Na<sub>3</sub>Tl<sub>3</sub>VI<sub>8</sub> [R-3m] / r2SCAN+U+rVV10 / shortest V–I distance 2.93 angstrom / shortest Na–I distance 3.17 angstrom / shortest Tl–I distance 3.45 angstrom
amorphous Ta<sub>28.57</sub>O<sub>71.43</sub>, Cu substitutional on Ta (CuTa) / HSE (remark: this method failed its lab check; a learned potential made the glass; the carrier often lies away from the defect) / σ of ε(0/-1) − E<sub>VBM</sub> over sites 0.45 eV / σ of ε(0/-2) − E<sub>VBM</sub> over sites 0.19 eV / σ of ε(0/-3) − E<sub>VBM</sub> over sites 0.21 eV
Cs<sub>4</sub>BrCl<sub>3</sub> [Cmmm] / r2SCAN+rVV10 / hull distance 43 meV per atom / cohesive energy (E<sub>coh</sub>) 3.29 eV/atom / density ρ 3.48 g/cm3
MgPd<sub>8</sub>Sn<sub>2</sub> [Immm] / r²SCAN / E<sub>form</sub> -0.49 eV/atom